First-principles data

formula; space group; method; result
tetragonal HfZrC₂; #123; PET-OMat-S (machine-learned potential); "volume of the unit cell 51.17 Å³; number of formula units Z 1"
Sc3ZrN4; Pm-3m; r²SCAN; volume of the unit cell (Z = 1) 92.40 Å³
malayaite (SnCaSiO₅); -; r²SCAN; "volume of the unit cell 392.0 Å³; number of formula units Z 4; volume per atom 12.25 Å³"
orthorhombic AlMg₂; #62; revTPSS; volume of the unit cell (12 atoms) 245.3 Å³
orthorhombic Pt₂Rb₃CsH₄; #38; PBEsol; "volume of the unit cell 462.3 Å³; number of formula units Z 2"
orthorhombic ordered Sn₀.₂₅Ge₀.₅Si₀.₂₅; #25; HSE06; "volume of the unit cell 99.82 Å³; number of atoms in the cell 4"
ZrIrAl; P-62m; r²SCAN; volume of the unit cell (9 atoms) 156.1 Å³
tetragonal MoTi₂Sb; #123; r²SCAN; "volume of the unit cell 69.04 Å³; number of atoms in the cell 4"
Ta8Nb2C5; C2/m; PET-OMat-S (machine-learned potential); "volume of the unit cell 420.3 Å³; number of formula units Z 2"
monoclinic FeZrScGe₂; #12; HSE12s; volume of the unit cell (20 atoms) 335.3 Å³
Mg4AgAu3Sb4; P-43m; PET-OMAD-S (machine-learned potential); volume of the unit cell (12 atoms) 269.6 Å³
monoclinic tungstic oxide (WO₃); #9; r2SCAN+U; volume of the unit cell (32 atoms) 540.2 Å³